DFT results

Crystal, Symmetry, Theory, Conventional cell volume (Z = 1) [Å³]
WVRu6, P-6m2, GAM, 111.6